Zr2S (P63/mmc); LAK; cell volume V (6 atoms) 127.1 Å³
Fe2Nd2BaO7 (P42/mnm); r2SCAN+U; cell volume (48 atoms) 635.0 Å³
RhNiZnO4 (Imma); r2SCAN+U; unit cell volume 297.4 Å³; number of formula units Z 4
SnGe3S2Se2 (R3m); DFT (LDA); unit cell volume (hexagonal axes) 509.5 Å³; number of atoms in the cell 24
Ga2CuAg (I-4m2); PET-OMat-S (machine-learned potential); unit cell volume 126.8 Å³; number of formula units Z 2
AlCr (P4/nmm); PET-OMat-S (machine-learned potential); unit cell volume (Z = 2) 52.54 Å³
spinel Si3N4; revPBE; unit cell volume (Z = 8) 478.2 Å³
CuNi5SbSe2 (I4mm); DFT-r2SCAN; volume of the unit cell (Z = 2) 257.9 Å³; volume per atom 14.33 Å³
Bi2Sc6PS3 (C2/m); OFR2; volume of the unit cell 490.7 Å³; number of atoms in the cell 24
V2MgSe4 (C2/m); DFT-r2SCAN (remark: doubtful: a missing or small moment may come from starting with too little spin, or none); unit cell volume 268.6 Å³; number of atoms in the cell 14; volume per atom 19.19 Å³
RuZrO4 (I41/amd); DFT-r2SCAN; conventional cell volume (Z = 4) 243.8 Å³
AgAsO2 (C2); DFT-PBEsol; conventional cell volume (16 atoms) 259.4 Å³; volume per atom 16.21 Å³
Al3GaSb4 (R3m); PET-MAD-S 1.6+D3(BJ) (machine-learned potential); unit-cell volume (hexagonal axes, 24 atoms) 694.0 Å³; volume per atom 28.92 Å³
AlBi2ScO6 (R3); PW91; volume of the conventional unit cell (hexagonal axes) 381.3 Å³; number of formula units Z 3
ZnCdSn2O6 (R3); DFT-PBEsol; cell volume V (hexagonal axes) 366.1 Å³; number of atoms in the cell 30; volume per atom 12.20 Å³
CuHgSe2O6 (P21/c); DFT-PBE (remark: it relaxed far from the starting structure); unit cell volume (Z = 4) 716.8 Å³
CuAu3 (P63/mmc); WC; unit cell volume 128.3 Å³; number of formula units Z 2
Pt3ZnO7 (R-3); DFT-r2SCAN; conventional cell volume (hexagonal axes, Z = 6) 791.3 Å³
SiGe (Fmmm); GFN1-xTB (tight binding); volume of the unit cell 386.9 Å³; number of formula units Z 8; volume per atom 24.18 Å³
HfW2ZrC4 (C2/m); vdW-DF2; conventional cell volume 193.7 Å³; number of formula units Z 2; volume per atom 12.11 Å³
Ac2PH2Br (P-3m1); DFT-PBEsol; cell volume V (6 atoms) 128.4 Å³
ZrIr4Ag (F-43m); SevenNet-l3i5 (machine-learned potential); conventional cell volume 413.6 Å³; number of formula units Z 4
C5H5N3Te (P-1); rVV10; cell volume V (Z = 2) 337.3 Å³
PbCdSe2 (P-4m2); WC; unit cell volume (4 atoms) 132.5 Å³; volume per atom 33.12 Å³
YSbTe4 (P4/nmm); r2SCAN+rVV10; conventional cell volume (12 atoms) 357.7 Å³
Ti6Zr3CN2 (C2/m); SCAN+rVV10; cell volume (24 atoms) 366.2 Å³
alpha-Ga2O3; PET-OMat-S (machine-learned potential); unit cell volume (hexagonal axes, 30 atoms) 303.0 Å³; volume per atom 10.10 Å³
SnU (Pm-3m); DFT-r2SCAN; cell volume (2 atoms) 53.46 Å³
Sc2TeS (R-3m); DFT-PBEsol; conventional cell volume (hexagonal axes) 245.6 Å³; number of formula units Z 3; volume per atom 20.46 Å³
LuLi4O2F3 (R3m); DFT-HSE06; volume of the conventional unit cell (hexagonal axes) 339.9 Å³; number of atoms in the cell 30
AlCu (Pm-3m); DFT-PBE; unit cell volume (2 atoms) 26.99 Å³
Te4SbAs3I4 (Cm); rVV10; unit-cell volume (24 atoms) 838.0 Å³